Calculated properties

Q: What does PET-MAD-S 1.6 (machine-learned potential) give for Fr2RbH3 (I4/mmm)?
A: The wavenumber of the lowest-lying optical phonon at the Brillouin zone centre (negative if imaginary) is 28.69 cm⁻¹.

Task: estimate the DFT-PBEsol result for Hf2CuGe (P4/mmm).
Answer: wavenumber of the lowest-lying optical phonon at the Brillouin zone centre (negative if imaginary) 81.00 cm⁻¹

Q: What does rVV10 give for AgHSe (Aem2) (+3% biaxial strain in (100), no Poisson relaxation)?
A: The wavenumber of the lowest-lying optical phonon at the Brillouin zone centre (negative if imaginary) is 49.77 cm⁻¹.

Task: estimate the PET-OMat-S (machine-learned potential) result for Cd2SbPO6 (Cmcm).
Answer: wavenumber of the lowest-lying optical phonon at the Brillouin zone centre (negative if imaginary) -84.08 cm⁻¹

Q: What does DFT (LDA) give for Ra2ZnSeO6 (Fm-3m) (lattice fixed to that of Ra2ZnTeO6)?
A: The wavenumber of the lowest-lying optical phonon at the Brillouin zone centre (negative if imaginary) is -54.04 cm⁻¹.

Q: What does DFT-r2SCAN give for monoclinic Ag2CO3 (+2.25% shear deformation between [001] and [010])?
A: The wavenumber of the lowest-lying optical phonon at the Brillouin zone centre (negative if imaginary) is 16.21 cm⁻¹.

Task: estimate the DFT-r2SCAN result for AgBiSnS4 (Imma).
Answer: wavenumber of the lowest-lying optical phonon at the Brillouin zone centre (negative if imaginary) 39.92 cm⁻¹, direction-averaged lattice contribution to the thermal conductivity at 300 K 1.359 W/mK and isotopically pure lattice thermal conductivity κ_pure at 300 K, averaged over x, y and z 1.361 W/mK

Q: What does PET-OMat-S (machine-learned potential) give for ZnTaN2 (P4/mmm)?
A: The wavenumber of the lowest-lying optical phonon at the Brillouin zone centre (negative if imaginary) is 99.18 cm⁻¹.

Task: estimate the PET-OMat-S (machine-learned potential) result for CaReF6 (R-3).
Answer: wavenumber of the lowest-lying optical phonon at the Brillouin zone centre (negative if imaginary) 27.39 cm⁻¹

Q: What does DFT-PBEsol give for BeZn3TeS3 (Amm2)?
A: The wavenumber of the lowest-lying optical phonon at the Brillouin zone centre (negative if imaginary) is 62.98 cm⁻¹, the average ε_∞ is 6.613, the strong-absorption onset (α = 10 μm⁻¹) is 3.276 eV, the optical reflectivity at a wavelength of 589 nm is 23.33 %, the n at 589 nm is 2.867 and the 589 nm extinction coefficient is 0.070.

Task: estimate the DFT-PBEsol result for In2Ga2As3Sb (P3m1) (+1% biaxial strain in (0001), no Poisson relaxation).
Answer: wavenumber of the lowest-lying optical phonon at the Brillouin zone centre (negative if imaginary) 28.86 cm⁻¹

Q: What does rVV10 give for ZrGeS3Te (P3m1)?
A: The wavenumber of the lowest-lying optical phonon at the Brillouin zone centre (negative if imaginary) is 24.81 cm⁻¹.

Task: estimate the DFT-PBEsol result for Nb3Au2 (I4/mmm).
Answer: wavenumber of the lowest-lying optical phonon at the Brillouin zone centre (negative if imaginary) 98.18 cm⁻¹

Task: estimate the DFT-PBEsol result for BaPdZn2 (R-3m) (+3.6% biaxial strain in (0001), no Poisson relaxation).
Answer: wavenumber of the lowest-lying optical phonon at the Brillouin zone centre (negative if imaginary) 45.02 cm⁻¹

Q: What does SevenNet-l3i5 (machine-learned potential) give for PdAuMg (I4mm)?
A: The wavenumber of the lowest-lying optical phonon at the Brillouin zone centre (negative if imaginary) is 92.40 cm⁻¹.

Task: estimate the DFT (LDA) result for PdAgZn (I4mm).
Answer: wavenumber of the lowest-lying optical phonon at the Brillouin zone centre (negative if imaginary) 129.2 cm⁻¹

Q: What does EAM (force field) give for CoNiCu (Imm2)?
A: The wavenumber of the lowest-lying optical phonon at the Brillouin zone centre (negative if imaginary) is 161.5 cm⁻¹.

Task: estimate the SG4 result for YCuZn4 (R3m).
Answer: wavenumber of the lowest-lying optical phonon at the Brillouin zone centre (negative if imaginary) 79.05 cm⁻¹

Task: estimate the r2SCAN+rVV10 result for BaCa2I6 (R-3m) (lattice fixed to that of BaPb2I6).
Answer: wavenumber of the lowest-lying optical phonon at the Brillouin zone centre (negative if imaginary) 13.43 cm⁻¹

Q: What does DFT-r2SCAN give for TiNbRu3Ga (Amm2)?
A: The wavenumber of the lowest-lying optical phonon at the Brillouin zone centre (negative if imaginary) is 126.6 cm⁻¹.

Task: estimate the SevenNet-0 (machine-learned potential) result for Sn2Ge2STe3 (R3m).
Answer: wavenumber of the lowest-lying optical phonon at the Brillouin zone centre (negative if imaginary) 30.05 cm⁻¹

Task: estimate the CHGNet 0.3.0+D3(BJ) (machine-learned potential) result for Cs2SeI4 (I4/mmm).
Answer: wavenumber of the lowest-lying optical phonon at the Brillouin zone centre (negative if imaginary) -29.36 cm⁻¹

Task: estimate the DFT-PBEsol result for W2IrPt (Pmmm).
Answer: wavenumber of the lowest-lying optical phonon at the Brillouin zone centre (negative if imaginary) 110.1 cm⁻¹

Task: estimate the PET-OMat-S (machine-learned potential) result for MoCr8 (I4/mmm).
Answer: wavenumber of the lowest-lying optical phonon at the Brillouin zone centre (negative if imaginary) 157.9 cm⁻¹